Compound	Space group	Method	Reflectivity at 450 nm [%]	Reflectivity at 550 nm [%]	Reflectivity at 633 nm [%]	Reflectivity at 650 nm [%]
SrPd₄Pt₂ intermetallic	I4/mmm, No. 139	DFT-r2SCAN	49	57	58	59